According to vdW-DF3-opt2, Nb3W2 (R-3m) has a volume of the conventional unit cell (hexagonal axes, 15 atoms) of 252.9 Å³.
According to GGA-PBE, PdCuAl<sub>2</sub> (P-3m1) has a unit cell volume of 65.31 Å³ and a number of formula units Z of 1.
According to GGA-PBEsol, Sn3Ge2Si (P3m1) has a unit-cell volume (6 atoms) of 168.4 Å³.
At the r²SCAN level, La<sub>2</sub>In<sub>2</sub>Ge (Cmcm) shows a unit cell volume (Z = 4) of 574.8 Å³ and a volume per atom of 28.74 Å³.
According to CHGNet 0.3.0 (machine-learned potential), thallium monochloride (F-43m) has a unit-cell volume of 374.6 Å³, a number of atoms in the cell of 8 and a volume per atom of 46.83 Å³.
At the r²SCAN+rVV10 level, LiHg<sub>2</sub>Cd<sub>8</sub>MoS<sub>12</sub> (P1) shows a unit-cell volume of 585.1 Å³ and a number of formula units Z of 1.
According to r²SCAN, cochromite (cobalt(II) chromite) (remark: not the ground state) has a unit cell volume of 583.4 Å³, a number of atoms in the cell of 56 and a volume per atom of 10.42 Å³.
According to PET-MAD-S 1.6+D3(BJ) (machine-learned potential), C16H11ClO (P1) has a volume of the conventional unit cell (29 atoms) of 293.2 Å³ and a volume per atom of 10.11 Å³.
According to r²SCAN, Ca<sub>2</sub>AuSb (Fm-3m) has a cell volume of 421.8 Å³, a number of atoms in the cell of 16 and a volume per atom of 26.36 Å³.
According to SevenNet-0 (machine-learned potential), TaCrN<sub>2</sub> (P-6) has a volume of the conventional unit cell (12 atoms) of 125.4 Å³.
According to r²SCAN+rVV10, Bi<sub>4</sub>SeS<sub>5</sub> (C2/m) has a unit cell volume of 561.8 Å³ and a number of formula units Z of 2.
At the PET-OMat-S (machine-learned potential) level, HgMnTe2 (P3m1) (remark: not the ground state) shows a cell volume V of 136.9 Å³ and a number of atoms in the cell of 4.
At the AFQMC level, burnt lime shows a unit cell volume of 110.9 Å³ and a number of formula units Z of 4.
According to vdW-DF2, ScAlCO (P6<sub>3</sub>mc) has a cell volume (8 atoms) of 97.40 Å³ and a volume per atom of 12.17 Å³.
At the GGA-PBEsol level, Si<sub>3</sub>Ge<sub>5</sub> (Cm) shows a unit cell volume of 348.4 Å³ and a number of formula units Z of 2.
According to rev-vdW-DF2, VP<sub>2</sub>O<sub>6</sub>F<sub>2</sub> (P-3) has a unit cell volume of 140.1 Å³, a number of atoms in the cell of 11 and a volume per atom of 12.74 Å³.